[r2SCAN] La4 O13 Si3 Sr1 (space group P6_3, hexagonal): stiffness coefficient c11 = 194 GPa, stiffness coefficient c12 = 80.5 GPa, stiffness coefficient c13 = 84.5 GPa, stiffness coefficient c33 = 230 GPa, stiffness coefficient c44 = 52.3 GPa
[r2SCAN] F6 Pd1 Sr1 (space group R-3, rhombohedral): stiffness coefficient c11 = 30.2 GPa, stiffness coefficient c12 = 9.0 GPa, stiffness coefficient c13 = 15.5 GPa, stiffness coefficient c33 = 41.6 GPa, stiffness coefficient c44 = 21.2 GPa, stiffness coefficient c14 = -7.3 GPa
[r2SCAN] Mg5 Zn1 (space group Cm, monoclinic): stiffness coefficient c11 = 69.2 GPa, stiffness coefficient c12 = 28.9 GPa, stiffness coefficient c13 = 30.6 GPa, stiffness coefficient c22 = 59.1 GPa, stiffness coefficient c23 = 39.8 GPa, stiffness coefficient c33 = 60.6 GPa
[r2SCAN] YHf2NiCu2Al3 (space group Amm2): stiffness coefficient c44 = 62.3 GPa, stiffness coefficient c55 = 104 GPa, stiffness coefficient c66 = 86.3 GPa
[r2SCAN] Ag4 Mg1 Sn1 (space group C2/m, monoclinic): stiffness coefficient c11 = 120 GPa, stiffness coefficient c12 = 73.2 GPa, stiffness coefficient c13 = 56.2 GPa, stiffness coefficient c22 = 99.0 GPa, stiffness coefficient c23 = 75.7 GPa, stiffness coefficient c33 = 112 GPa
[r2SCAN] Bi1 C2 Sb1 Sc4 (space group P-6m2, hexagonal): stiffness coefficient c11 = 192 GPa, stiffness coefficient c12 = 68.5 GPa, stiffness coefficient c13 = 52.2 GPa, stiffness coefficient c33 = 183 GPa, stiffness coefficient c44 = 48.7 GPa
[r2SCAN+U and HSE06] Ni1 O6 Sc2 Sn1 (space group R3, rhombohedral): stiffness coefficient c15 = -2.0 GPa
[r2SCAN] In3 Sc5 Y1 (space group P6_3/mcm, hexagonal): stiffness coefficient c11 = 127 GPa, stiffness coefficient c12 = 58.8 GPa, stiffness coefficient c13 = 28.4 GPa, stiffness coefficient c33 = 122 GPa, stiffness coefficient c44 = 44.4 GPa
[r2SCAN] As4 P1 S3 Sc8 (space group R-3m, rhombohedral): stiffness coefficient c11 = 182 GPa, stiffness coefficient c12 = 48.2 GPa, stiffness coefficient c13 = 60.9 GPa, stiffness coefficient c33 = 169 GPa, stiffness coefficient c44 = 80.6 GPa, stiffness coefficient c14 = -17.3 GPa
[r2SCAN] Ge4 Mg1 Rh6 (space group P-6m2, hexagonal): stiffness coefficient c11 = 276 GPa, stiffness coefficient c12 = 150 GPa, stiffness coefficient c13 = 157 GPa, stiffness coefficient c33 = 238 GPa, stiffness coefficient c44 = 84.8 GPa
[r2SCAN] C1 La6 N3 O2 (space group C2/m, monoclinic): stiffness coefficient c44 = 69.3 GPa, stiffness coefficient c55 = 69.5 GPa, stiffness coefficient c66 = 65.0 GPa, stiffness coefficient c15 = -4.8 GPa, stiffness coefficient c25 = 5.1 GPa, stiffness coefficient c35 = 0.1 GPa
[r2SCAN] Mo4 Nd2 O15 (space group P-1, triclinic): stiffness coefficient c24 = 2.9 GPa, stiffness coefficient c25 = 4.2 GPa, stiffness coefficient c26 = -2.2 GPa, stiffness coefficient c34 = 6.3 GPa, stiffness coefficient c35 = 0.3 GPa, stiffness coefficient c36 = -2.4 GPa
[r2SCAN] Mg4Sb2O9 (space group P-1): stiffness coefficient c44 = 97.1 GPa, stiffness coefficient c55 = 96.0 GPa, stiffness coefficient c66 = 67.1 GPa, stiffness coefficient c14 = -9.8 GPa, stiffness coefficient c15 = 1.9 GPa, stiffness coefficient c16 = 7.6 GPa
[r2SCAN] Ni3Pt2Cu2 (space group C2/m): stiffness coefficient c11 = 306 GPa, stiffness coefficient c12 = 165 GPa, stiffness coefficient c13 = 128 GPa, stiffness coefficient c22 = 268 GPa, stiffness coefficient c23 = 167 GPa, stiffness coefficient c33 = 303 GPa
[r2SCAN] MnAgAu2 (space group P4/mmm): stiffness coefficient c11 = 127 GPa, stiffness coefficient c12 = 117 GPa, stiffness coefficient c13 = 119 GPa, stiffness coefficient c33 = 122 GPa, stiffness coefficient c44 = 62.6 GPa, stiffness coefficient c66 = 62.2 GPa
[r2SCAN+U] Ga2 Mo1 Ni1 O6 (space group C2/c, monoclinic): stiffness coefficient c11 = 265 GPa, stiffness coefficient c12 = 139 GPa, stiffness coefficient c13 = 130 GPa, stiffness coefficient c22 = 249 GPa, stiffness coefficient c23 = 134 GPa, stiffness coefficient c33 = 298 GPa
[r2SCAN] Al1 Ta2 V3 (space group R-3m, rhombohedral): stiffness coefficient c11 = 277 GPa, stiffness coefficient c12 = 165 GPa, stiffness coefficient c13 = 126 GPa, stiffness coefficient c33 = 349 GPa, stiffness coefficient c44 = 92.5 GPa, stiffness coefficient c14 = 7.3 GPa
[r2SCAN] Cu3 S8 Ti3 (space group R-3m, rhombohedral): stiffness coefficient c11 = 153 GPa, stiffness coefficient c12 = 68.2 GPa, stiffness coefficient c13 = 65.0 GPa, stiffness coefficient c33 = 156 GPa, stiffness coefficient c44 = 16.6 GPa, stiffness coefficient c14 = 8.7 GPa
[r2SCAN+rVV10] Ca11InSb9 (space group Iba2): stiffness coefficient c44 = 26.6 GPa, stiffness coefficient c55 = 27.6 GPa, stiffness coefficient c66 = 29.0 GPa
[r2SCAN] Ca1 N4 Si2 Zn1 (space group I-4, tetragonal): stiffness coefficient c16 = 3.1 GPa
[r2SCAN] Ga3 Pt2 Sc2 Sn1 (space group Cm, monoclinic): stiffness coefficient c44 = 82.3 GPa, stiffness coefficient c55 = 66.1 GPa, stiffness coefficient c66 = 47.5 GPa, stiffness coefficient c15 = 0.3 GPa, stiffness coefficient c25 = -1.2 GPa, stiffness coefficient c35 = 5.6 GPa
[r2SCAN+rVV10] PbCd2Cl6 (space group P-31m): stiffness coefficient c11 = 60.3 GPa, stiffness coefficient c12 = 36.8 GPa, stiffness coefficient c13 = 32.4 GPa, stiffness coefficient c33 = 44.3 GPa, stiffness coefficient c44 = 16.5 GPa, stiffness coefficient c15 = 6.3 GPa
[r2SCAN] Hf6 Zn7 (space group R-3m, rhombohedral): stiffness coefficient c11 = 215 GPa, stiffness coefficient c12 = 79.0 GPa, stiffness coefficient c13 = 66.3 GPa, stiffness coefficient c33 = 211 GPa, stiffness coefficient c44 = 67.5 GPa, stiffness coefficient c14 = 3.7 GPa
[r2SCAN] Ba3 In4 Mg2 (space group C2/m, monoclinic): stiffness coefficient c11 = 40.7 GPa, stiffness coefficient c12 = 23.9 GPa, stiffness coefficient c13 = 18.8 GPa, stiffness coefficient c22 = 64.5 GPa, stiffness coefficient c23 = 14.6 GPa, stiffness coefficient c33 = 50.5 GPa